{"compound": "Bi2 Cr1 Na3 Se6", "space_group": "C2/m", "method": "r2SCAN + spin-orbit coupling", "MAE per unit volume [MJ/m³]": 0.0047, "E_MCA [meV per magnetic atom]": 0.0085, "spin contribution to the magnetization [T]": 0.12}
{"compound": "Fddd InOF(100) on F-43m SiGe(110)", "method": "r2SCAN+rVV10", "interfacial work of separation [J m⁻²]": 2.05, "shortest interatomic distance across the interface [Å]": 1.66, "interfacial dipole shift [eV]": 0.71}